{"compound": "RbMgNpTe3", "space_group": "Cmcm", "method": "r2SCAN+rVV10", "4p-projected electron count per Rb site in the occupied bands": 6.0, "normalized first moment of the occupied Rb 4p projected density of states about the VBM [eV]": -11.80, "6d-projected electron count per Np site in the occupied bands": 2.0, "5f-projected electron count per Np site in the occupied bands": 4.2, "normalized first moment of the occupied Np 5f projected density of states about the VBM [eV]": -0.83, "5s-projected electron count per Te site in the occupied bands": 1.8}
{"compound": "Rb3TeS2", "space_group": "P-62m, No. 189", "method": "r2SCAN+rVV10", "4p-projected electron count per Rb site in the occupied bands": 6.0, "normalized first moment of the occupied Rb 4p projected density of states about the VBM [eV]": -11.14, "5s-projected electron count per Te site in the occupied bands": 1.8, "normalized first moment of the occupied Te 5s projected density of states about the VBM [eV]": -10.18, "5p-projected electron count per Te site in the occupied bands": 4.8, "normalized first moment of the occupied Te 5p projected density of states about the VBM [eV]": -1.55}
{"compound": "LaPd4Se2", "space_group": "P42/mnm", "method": "r2SCAN", "5d-projected electron count per La site in the occupied bands": 2.0, "centre of gravity of the occupied La 5d states with respect to the Fermi energy [eV]": -3.39, "4f-projected electron count per La site in the occupied bands": 0.2, "centre of gravity of the occupied La 4f states with respect to the Fermi energy [eV]": -1.87, "4d-projected electron count per Pd site in the occupied bands": 9.3, "centre of gravity of the occupied Pd 4d states with respect to the Fermi energy [eV]": -2.65}
{"compound": "Sc2RhIrGa4", "space_group": "Amm2, No. 38", "method": "r2SCAN", "4s-projected electron count per Ga site in the occupied bands": 1.1, "centre of gravity of the occupied Ga 4s states with respect to the Fermi energy [eV]": -6.98, "4p-projected electron count per Ga site in the occupied bands": 2.3, "centre of gravity of the occupied Ga 4p states with respect to the Fermi energy [eV]": -3.33}